Simulation summary

Crystal & Symmetry & Theory & Principal EFG component V$_{zz}$ at the S site [×10²¹ V/m²] & Asymmetry parameter η of the S EFG tensor & Magnitude of C$_{Q}$(S) [MHz] & Highest S NQR frequency [MHz] \\
\hline
(H$_{3}$O)$_{4}$(SO$_{4}$)$_{2}$·9H$_{2}$O & Cm & r2SCAN+rVV10 & 1.19 & 0.97 & 2.00 & 1.14 \\